Simulation summary

NaSr₄B₃N₆ (Im3̄m, no. 229), neutral sodium self-interstitial, 28-atom cell
functional: r²SCAN
max. displacement of host atoms: 0.338 angstrom